Computed values

* Ba2ZnAsN (space group P2_1/m, no. 11): r2SCAN+rVV10 density ρ 5.54 g cm⁻³, E_hull (compound itself excluded from the hull) -38 meV atom⁻¹, energy of cohesion 3.77 eV per atom
* Zn3CdSe4 (space group P-43m, no. 215): DFT-PBE atomic volume 25 Å³/atom
* BaHgO2 (space group P6_3/mmc, no. 194): DFT (r2SCAN) electronic dielectric permittivity ε_el (r2SCAN meta-GGA) 3.60
* CuGaSeS (space group Pmm2, no. 25): hybrid DFT (HSE06) calculated minimum direct band gap 1.24 eV, density ρ 4.96 g cm⁻³, E_hull (compound itself excluded from the hull) 22 meV atom⁻¹ [experimental value: CuGaSeS (I-42d): optical gap 1.92 eV (temperature not clearly stated, probably 77 K, absorption)]
* zirconium orthogermanate (space group Pmc2_1, no. 26): DFT-PBE harmonic average of the effective mass of holes over crystal directions 3.062 mₑ
* La2Ni2I (space group P6_3/mmc, no. 194): DFT (r2SCAN) magnetic moment per atom 0.0 μB per atom
* Cs2HgSnPo4 (space group I-42m, no. 121): r2SCAN+rVV10 bulk modulus B_0 17 GPa
* Cs2AgInCl6 double perovskite (space group Fm-3m), on the lattice of Cs2AgBiCl6: DFT-PBEsol lowest optical-branch frequency at the BZ center (negative for an imaginary mode) 35.90 1/cm, double refraction (n_e − n_o) 0.000
* chalcopyrite copper aluminum selenide: HSE06 with spin-orbit coupling E_g,dir − E_g (HSE06+SOC) 0.00 eV, E_g(HSE06) − E_g(HSE06+SOC) 0.04 eV
* PbPTe3 (space group R-3, no. 148), two-dimensional (2D) nanosheet, thickness 1 layer: DFT (LDA) cleavage energy 0.2 J m⁻²
* BiHgO2I (space group P4mm, no. 99): DFT (r2SCAN) largest principal effective mass of holes 6.29 mₑ, splitting between the top two valence bands at the VBM 0.48 eV, minimum interband spacing to the next-higher band over near-edge electron states 0.85 eV, smallest energy separation to the next band among states near the valence band maximum 0.26 eV, r2SCAN mean in-plane electron effective mass m_e* 0.33 mₑ
* Gd2NCl3 (space group C2/c, no. 15): DFT-PBE magnetic moment per atom 0.0 μB per atom